DFT results

Sc2GaN3 (space group P-3m1) by GGA-PBE => volume of the unit cell (6 atoms) 65.66 Å³
AsGaSe2Te (space group R3m) by PBE+D3(BJ) => volume of the unit cell (hexagonal axes) 353.4 Å³, number of formula units Z 3
BrCrSe (space group F-43m) by GGA-PBE => volume of the unit cell (48 atoms) 1182 Å³, volume per atom 24.63 Å³
ClI2NbO (space group C2) by optB86b-vdW => volume of the unit cell 573.6 Å³, number of atoms in the cell 20, volume per atom 28.68 Å³
C4Nb4Ti (space group I4/m) by MACE-MPA-0 (machine-learned potential) => volume of the unit cell 220.9 Å³, number of atoms in the cell 18
BaHfO6W (space group P-1) by r²SCAN => volume of the unit cell (Z = 8) 1053 Å³
INaO3 (space group R3m) by r²SCAN => volume of the unit cell (hexagonal axes) 267.6 Å³, number of atoms in the cell 15, volume per atom 17.84 Å³
InAlSb2 (space group I-42d) by r²SCAN => volume of the unit cell 513.6 Å³, number of atoms in the cell 16, volume per atom 32.10 Å³
InGa2P2Sb (space group Imm2) by GGA-PBEsol => volume of the unit cell (12 atoms) 291.1 Å³, volume per atom 24.26 Å³
Al2Cu3Ni (space group Cmmm) by optB88-vdW => volume of the unit cell (Z = 2) 151.3 Å³, volume per atom 12.61 Å³
BaO6PbV2 (space group P-6m2) by PET-OMat-S (machine-learned potential) => volume of the unit cell (10 atoms) 140.0 Å³, volume per atom 14.00 Å³
ClCu3S3Te (space group R3m) by r²SCAN => volume of the unit cell (hexagonal axes, 24 atoms) 479.0 Å³